* 2H-LiNbS2 [P63/mmc]: r2SCAN+rVV10 cell volume V (Z = 2) 125.8 Å³
* hexagonal BeZn2STe2 [P63mc]: hybrid DFT (HSE06) conventional cell volume (Z = 2) 284.3 Å³
* monoclinic TlLiCd3O4 [Cm]: MACE-MPA-0 (machine-learned potential) unit cell volume (18 atoms) 288.3 Å³
* tetragonal Ag3Ge5As6 [I-4]: DFT (r2SCAN) conventional cell volume (56 atoms) 1234 Å³
* orthorhombic BaCdAu2Ag [F222]: vdW-DF-C09 unit cell volume (Z = 4) 482.8 Å³
* WC-type MoP: PET-OMAD-S (machine-learned potential) volume of the conventional unit cell (Z = 1) 28.14 Å³
* Rh2MnGe [P4/mmm]: DFT (r2SCAN) unit-cell volume (Z = 1) 55.52 Å³, volume per atom 13.88 Å³
* tetragonal CdSnAs2 [P-4m2]: MACE-MPA-0 (machine-learned potential) volume of the unit cell (Z = 1) 118.3 Å³
* tetragonal InB3P4 [P-4m2]: DFT (PBEsol) unit-cell volume (8 atoms) 114.3 Å³
* W2Co3Mo3 [C2]: EAM (force field) cell volume V 233.2 Å³, number of atoms in the cell 16, volume per atom 14.57 Å³
* CdAlBiTe [R3m]: B3LYP unit cell volume (hexagonal axes, Z = 3) 421.3 Å³, volume per atom 35.11 Å³
* orthorhombic Hf2AlSi2 [Immm]: DFT (PBEsol) unit cell volume (Z = 2) 164.1 Å³, volume per atom 16.41 Å³
* tetragonal Nb9Bi [P4/nmm]: DFT (r2SCAN) unit cell volume 388.6 Å³, number of formula units Z 2
* trigonal InScO3 [P3m1]: DFT (PBEsol) unit-cell volume 58.56 Å³, number of formula units Z 1
* monoclinic Co2Al5 [C2/m]: DFT-LDA unit cell volume 184.7 Å³, number of atoms in the cell 14, volume per atom 13.19 Å³
* wurtzite ZnTe [P63mc]: DFT (PBEsol) conventional cell volume (Z = 2) 111.8 Å³
* tetragonal Al4AsSb3 [I-42m]: DFT (PBEsol) volume of the conventional unit cell 439.4 Å³, number of atoms in the cell 16
* cubic LaAg [Pm-3m]: DFT-LDA unit cell volume (2 atoms) 50.98 Å³
* stannite-type Cu2ZnSiS4: hybrid DFT (HSE06) unit cell volume (16 atoms) 292.5 Å³
* hexagonal CaGaSi [P-6m2]: DFT (r2SCAN) unit cell volume (3 atoms) 64.20 Å³
* monoclinic Bi2SbGaTe6 [Cm]: r2SCAN+rVV10 unit cell volume 660.1 Å³, number of formula units Z 2
* trigonal YbHgI2 [P-3m1]: DFT (r2SCAN) cell volume V (8 atoms) 327.5 Å³
* tetragonal MnNi2CuN [P4/mmm]: DFT (PBEsol) (remark: not the ground state) volume of the unit cell 51.88 Å³, number of atoms in the cell 5
* tetragonal KNaNb2O6 [P4/mmm]: SevenNet-l3i5+D3(BJ) (machine-learned potential) unit-cell volume (10 atoms) 129.2 Å³, volume per atom 12.92 Å³